Simulation summary

Task: estimate the r²SCAN result for the 189Os Mössbauer spectrum of GdOs2B2 in Fddd.
Answer: Os Mössbauer isomer shift with respect to the ¹⁸⁹Ir source -0.87 mm/s

Q: What does r²SCAN give for the 189Os Mössbauer spectrum of ErOsB2 in Pnma?
A: The Os Mössbauer isomer shift with respect to the ¹⁸⁹Ir source is -0.06 mm/s.